Within DFT-r2SCAN, MnSc2Se2S2 [Cm] (at 600 K) is found to have a frequency at which the normalised accumulated lattice thermal conductivity for 100 nm crystallites reaches 50% of 62 cm⁻¹ and a frequency at which the normalised accumulated lattice thermal conductivity for 100 nm crystallites reaches 90% of 201 cm⁻¹.
CaLa2TiO6 [P21/c] was studied in DFT-r2SCAN, where its hydrostatic pressure coefficient of the energy gap equals 13.6 meV/GPa, its theoretical band gap volume deformation potential equals -2.04 eV, its theoretical direct-gap volume deformation potential a<sub>V</sub> equals -1.61 eV and its hydrostatic bulk modulus equals 150 GPa.
HfCuNi3Zn [R3m] was studied in DFT-PBEsol, where its heat of formation equals -0.36 eV atom⁻¹.
Within DFT-r2SCAN, C<sub>15</sub>H<sub>13</sub>Cl<sub>2</sub>N<sub>5</sub>Zn [C2/c] is found to have a band gap E<sub>g</sub> neglecting spin-orbit coupling (r2SCAN) of 2.85 eV.
Within DFT-r2SCAN, Mn4AlGeC2 [P-6m2] is found to have a volume-normalised absorption cross-section of a small spherical particle in water over 400–700 nm of 12 μm²/μm³ and a volume-normalised absorption cross-section of a small spherical particle in water over 700–1350 nm of 3.6 μm²/μm³.
Sc<sub>2</sub>Pt<sub>2</sub>In<sub>3</sub>Ge [Cm] was studied in DFT-r2SCAN, where its C<sub>11</sub> equals 197 GPa, its C<sub>12</sub> equals 69.3 GPa, its C<sub>13</sub> equals 78.5 GPa, its C<sub>22</sub> equals 172 GPa, its C<sub>23</sub> equals 110 GPa and its C<sub>33</sub> equals 131 GPa.
Electron transport in vacancy-ordered double perovskite Cs<sub>2</sub>TeCl<sub>6</sub> [Fm-3m] was studied in r2SCAN + SOC, where its thermopower at 900 K for a doping level of 1e+18 cm⁻³ equals -718 μV K⁻¹, its thermopower at 900 K for a doping level of 1e+19 cm⁻³ equals -519 μV K⁻¹, its thermopower at 900 K for a doping level of 1e+20 cm⁻³ equals -321 μV K⁻¹ and its thermopower at 900 K for a doping level of 1e+21 cm⁻³ equals -123 μV K⁻¹.
Within r2SCAN with HSE06 band edges, Mg on Al's site in AlN [Fm-3m] is found to have a trap level E<sub>t</sub> − E<sub>v</sub> (0/-1) of 0.05 eV and a trap depth E<sub>c</sub> − E<sub>t</sub> (0/-1) of 6.00 eV. In the lab, AlN (P63mc) shows a defect level above the valence band of 630 meV (for Mg, acceptor) and a defect level above the valence band of 0.63 eV (for Mg, acceptor, activation energy).